Q: What does HSE06 give for the indium 3d5/2 core state in hexaindium heptasulfide in #11?
A: The core-level binding energy referenced to the VBM is 441.92 eV.

Task: estimate the r²SCAN result for the oxygen 1s core state in Sr2SnMoO6 (strontium tin molybdenum oxide) in #14 (reference: IrO2, in space group 136).
Answer: core-level binding energy referenced to the VBM 529.96 eV, core-level shift (CLS) -0.04 eV, initial-state shift -0.79 eV and final-state relaxation component of ΔBE 0.75 eV

Q: What does HSE06 give for the Cu 2p3/2 core level of YCuO3 in Pbcm?
A: The core-level binding energy referenced to the VBM is 930.80 eV.

Task: estimate the r²SCAN result for the tin 3d core state in chalcopyrite zinc tin arsenide (reference: white tin, in space group 141).
Answer: core-level binding energy referenced to the VBM 485.63 eV, core-level shift (CLS) 0.73 eV, initial-state shift 0.18 eV and final-state relaxation component of ΔBE 0.55 eV

Q: What does r2SCAN+U give for the barium 3d5/2 core state in Ba2VO9P2 in #15?
A: The core-level binding energy referenced to the VBM is 778.26 eV.

Task: estimate the HSE06 result for the phosphorus 2p3/2 core state in SrAgP (strontium silver phosphide) in #194.
Answer: core-level binding energy referenced to the VBM 128.42 eV

Task: estimate the HSE06 result for the antimony 3d5/2 core state in In3AlSb4 (indium aluminum antimonide) in #215.
Answer: core-level binding energy referenced to the VBM 524.67 eV

Task: estimate the HSE06 result for the O 1s core level of SrAl12O19 in P63/mmc.
Answer: core-level binding energy referenced to the VBM 527.76 eV

Q: What does HSE06 give for the cadmium 3d5/2 core state in chalcopyrite cadmium silicon arsenide in #122?
A: The core-level binding energy referenced to the VBM is 402.13 eV.

Task: estimate the HSE06 result for the oxygen 1s core state in C16H12CoN2O6 in #14.
Answer: core-level binding energy referenced to the VBM 529.48 eV

Task: estimate the HSE06 result for the oxygen 1s core state in AuAsO4 in #15.
Answer: core-level binding energy referenced to the VBM 527.81 eV

Q: What does HSE06 give for the tantalum 4f7/2 core state in Li7TaO6 (lithium tantalum oxide) in #146?
A: The core-level binding energy referenced to the VBM is 22.73 eV.

Task: estimate the HSE06 result for the sulfur 2p3/2 core state in kesterite-type CZTS.
Answer: core-level binding energy referenced to the VBM 161.33 eV

Q: What does r²SCAN give for the sulfur 2p core state in hafnium trisulfide in #11 (reference: 2H-TaS2, in space group 194)?
A: The core-level binding energy referenced to the VBM is 161.32 eV, the core-level shift (CLS) is 0.51 eV, the initial-state shift is -0.15 eV and the final-state relaxation component of ΔBE is 0.66 eV.

Q: What does HSE06 give for the selenium 3d5/2 core state in Sb2TeSe2 in #160?
A: The core-level binding energy referenced to the VBM is 52.88 eV.

Q: What does r2SCAN+U give for the V 2p3/2 core level of BiMnVO5 in P-1?
A: The core-level binding energy referenced to the VBM is 517.68 eV.